Calculated properties

monoclinic Hf2Mo2C3 (C2/m)
functional: r²SCAN
total magnetic moment per formula unit: 0.00 μB

rhombohedral EuIrCuZn (R3m)
functional: DFT-LDA
remark: another spin order may be lower
magnetic moment: 6.83 μB/formula unit

cubic potassium fluorotitanate (Fm-3m)
functional: r²SCAN
magnetic moment: 0.00 μB per formula unit

trigonal IrTeBr (P-3m1)
functional: r²SCAN
net moment: 0.00 μB per formula unit

rhombohedral Co3RhIrPt (R3)
functional: r²SCAN
net moment: 7.69 μB/formula unit

tetragonal ZnFe2S4 (I-4)
functional: r²SCAN
total magnetic moment: 0.00 μB per formula unit

tetragonal Cs4RbPu3O12 (I4/mmm)
functional: r2SCAN+U
magnetic moment: 3.0 μB/formula unit

monoclinic lead fluoride sulfate (C2/c)
functional: r2SCAN+rVV10
net moment: 0.00 μB per formula unit

monoclinic Na3FeO3 (P21/c)
functional: PBE+U
total magnetic moment per formula unit: 0.00 μB

BaCdTiS4 (I-4)
functional: GGA-PBE
magnetic moment per formula unit: 0.00 μB

hexagonal strontium nickelate
functional: r²SCAN
total magnetic moment: 0.00 μB/formula unit

tetragonal RaY2O2 (I4/mmm)
functional: r2SCAN+rVV10
magnetic moment per formula unit: 0.00 μB

orthorhombic LiCoSbO4 (Imma)
functional: r2SCAN+U
total spin moment per formula unit: 0.00 μB

Mn8SnC4 (I4/m)
functional: r²SCAN
magnetic moment per formula unit: 20.96 μB

monoclinic Sc2MoO6 (Pc)
functional: r²SCAN
magnetic moment per formula unit: 0.00 μB

cubic Rb2CdVCl6 (Fm-3m)
functional: r2SCAN+U+rVV10
magnetic moment: 0.00 μB per formula unit